Within GGA-PBE, Na2PdPb (F-43m, no. 216) is found to have a total magnetic moment per atom of 0.00 μ_B/atom.
Within r2SCAN meta-GGA, FePd3H (Pm-3m, no. 221) is found to have a total magnetic moment per atom of 0.00 μ_B/atom.